crystal, symmetry, theory, result
silver indium ditelluride, "R3m, no. 160", r²SCAN+SOC, unit cell volume (hexagonal axes) 411.8 Å³; number of atoms in the cell 12
Hf1 Mo1 Sn1 Te6, "P3, no. 143", r²SCAN+rVV10, unit cell volume 2172 Å³; number of atoms in the cell 72; volume per atom 30.16 Å³
V2GaC, R3m, PBEsol, "unit cell volume (hexagonal axes, Z = 3) 140.0 Å³; volume per atom 11.67 Å³"
B2 C1 Sc1, "R-3m, no. 166", r2SCAN, "unit cell volume (hexagonal axes, Z = 9) 358.2 Å³"